[r²SCAN+SOC] tetragonal CdIn2Se4 (space group I-42m, tetragonal): VB split-off energy = 0.36 eV, spin splitting ΔEVB = 0.00 meV, conduction-band spin splitting = 0.00 meV, coefficient α of the linear-in-k spin splitting in the conduction band = 0.06 eV Å
[r²SCAN+SOC] cubic LiCu3TiS4 (space group P-43m, cubic): VB split-off energy = 0.056 eV, spin splitting ΔEVB = 0.00 meV, conduction-band spin splitting = 0.00 meV
[r²SCAN+SOC] cubic ordered Cs0.25Li0.75CaBr3 (space group Im-3, cubic): VB split-off energy = 0.079 eV, spin splitting ΔEVB = 0.00 meV, valence-band spin-splitting coefficient α = 0.00 eV Å, conduction-band spin splitting = 0.00 meV, coefficient α of the linear-in-k spin splitting in the conduction band = 0.00 eV Å
[r²SCAN+SOC] monoclinic CuAl5Te8 (space group C2, monoclinic): VB split-off energy = 0.41 eV, spin splitting ΔEVB = 0.00 meV, valence-band spin-splitting coefficient α = 0.10 eV Å, conduction-band spin splitting = 0.00 meV, coefficient α of the linear-in-k spin splitting in the conduction band = 0.24 eV Å
[r²SCAN+SOC] tetragonal Cu2BeSnTe4 (space group I-4, tetragonal): VB split-off energy = 0.54 eV, spin splitting ΔEVB = 0.00 meV, valence-band spin-splitting coefficient α = 0.10 eV Å, conduction-band spin splitting = 16 meV, coefficient α of the linear-in-k spin splitting in the conduction band = 0.63 eV Å
[r²SCAN+SOC] sodalite-type Cd4Al6O12S: VB split-off energy = 0.007 eV, spin splitting ΔEVB = 0.00 meV, conduction-band spin splitting = 0.00 meV
[r²SCAN+SOC] tetragonal Cs2RbSeF (space group P4/mmm, tetragonal): VB split-off energy = 0.31 eV, spin splitting ΔEVB = 0.00 meV, valence-band spin-splitting coefficient α = 0.00 eV Å, conduction-band spin splitting = 0.00 meV, coefficient α of the linear-in-k spin splitting in the conduction band = 0.00 eV Å
[r²SCAN+SOC] C16H36N4NiO4P2S4 (space group P-1): VB split-off energy = 0.16 eV, spin splitting ΔEVB = 0.00 meV, valence-band spin-splitting coefficient α = 0.00 eV Å, conduction-band spin splitting = 0.00 meV, coefficient α of the linear-in-k spin splitting in the conduction band = 0.00 eV Å